First-principles data

Task: estimate the r2SCAN with HSE06 band edges result for the Sm_Zn defect in LiNbO3-type zinc metagermanate (remark: 4f levels left out).
Answer: donor level (0/+) above E_v 3.67 eV and donor level (0/+) below E_c 0.01 eV

Task: estimate the DFT-r2SCAN result for the N_O–N_O complex in θ-alumina.
Answer: metastable double donor level (+/2+) above E_v 1.02 eV, metastable donor level (0/+) above E_v 0.30 eV, metastable acceptor level (-/0) above E_v 3.45 eV and metastable double acceptor level (2-/-) above E_v 2.67 eV

Task: estimate the r2SCAN+rVV10 result for MgGa2Se2S2 (space group R-3m).
Answer: electron effective mass for density of states calculations 0.18 m0, DOS effective mass m_d* for holes 6.26 m0, smallest splitting between the lowest and next conduction bands near the conduction band minimum 0.61 eV, electron effective mass in the lightest direction 0.15 m0, m*_e along the heaviest axis 0.33 m0 and energy of the lowest opposite-spin conduction state above the conduction band minimum 0.00 eV

Task: estimate the r2SCAN+rVV10 result for RuSeTh2 (space group #166).
Answer: CIELAB lightness 72, a* value 2, CIELAB b* 5 and C* value in CIELAB color space 5

Q: What does r2SCAN+rVV10 give for Fe2Rb3Se4 (space group #62)?
A: The magnetic moment per atom is 0.00 μB/atom.

Task: estimate the DFT-r2SCAN result for CuK4Sb3 (space group #24).
Answer: cell volume per atom 36.1 A^3/atom

Measurements on BaSi2O5 (Pnma) find a refractive index of 1.617 (sanbornite (β, orthorhombic), at 589 nm, single value for biaxial crystal).
Task: estimate the r2SCANh result for barium disilicate (BaSi2O5) (space group #62) (remark: of the electrons alone, at long wavelengths).
Answer: index of refraction (n) 1.60 and linear birefringence 0.0260

Q: What does DFT-r2SCAN give for Ga2Mo3Ti3 (space group #25)?
A: The cell volume per atom is 15.5 A^3/atom.

Q: What does r2SCAN+rVV10 give for AgCl8Pd3 (space group #12)?
A: The cell volume per atom is 23.3 A^3/atom.

Q: What does MACE-MPA-0 (machine-learned potential) give for Ba2IrPtSb2 (space group #187)?
A: The modulus of rigidity (Hill average) is 18.04 GPa, the Young's modulus (Voigt–Reuss–Hill average) is 48.95 GPa, the c11 is 107.7 GPa, the c12 is 87.18 GPa, the c13 is 19.53 GPa and the c33 is 78.72 GPa.

Task: estimate the r2SCAN+rVV10 result for CeCl9Cs3Li2 (space group #164).
Answer: m* of holes parallel to the (001) plane 1.9 m0

Task: estimate the DFT-r2SCAN result for BaCaO6SeSr (space group #216).
Answer: Pugh's ductility index (B/G) 1.80, longitudinal speed of sound 6.35 km s⁻¹, shear wave velocity 3.59 km s⁻¹, mean sound speed 3.99 km s⁻¹, Debye temperature 501 K and minimum lattice thermal conductivity 1.3 W/mK

Task: estimate the r2SCAN+U result for Ba4Nb3O12V (space group #229).
Answer: plasma frequency ω_p 2.02 eV, RMS Fermi velocity 3.77 ×10⁵ m/s, ρλ 45.6 ×10⁻¹⁶ Ω m² and spin polarization of the current -100 %

Task: estimate the r2SCAN shifted to the HSE06 gap result for F8Na2PbRh (space group #10).
Answer: long-wavelength refractive index 1.67, ion-clamped dielectric constant 2.80, refractive index at 589 nm 1.54, optical birefringence (λ → ∞) 0.064, Δn at 589 nm 0.120 and direct absorption edge (α = 1 μm⁻¹) 1.65 eV

Q: What does r2SCAN+SOC give for GeNbTa (space group #107) (in the unit cell of TaNbSn)?
A: The density of electronic states g(E) within roughly 0.2 eV on either side of the Fermi level is 0.463 states/eV per atom and the average v_F is 4.709 10⁵ m/s.

Q: What does DFT-r2SCAN give for SrMg2Al2 (space group I4/mmm)?
A: The small-sphere absorption in water over the 400–700 nm range is 16 μm²/μm³ and the small-sphere absorption in water over the 700–1350 nm range is 5.8 μm²/μm³.